Simulation summary

LiCa7Y2BiS4F16 in I4mm, #107 | HSE06 with spin-orbit coupling | band gap with spin-orbit coupling in HSE06: 0.37 eV | spin splitting at the valence edge in HSE06: 0.000 meV | linear coefficient of the valence edge's spin splitting in HSE06: 0.00 eV Å | share of Rashba's pattern in the valence edge's spins in HSE06: 0.00 % | spin splitting at the conduction edge in HSE06: 250 meV | linear coefficient of the conduction edge's spin splitting in HSE06: 4.20 eV Å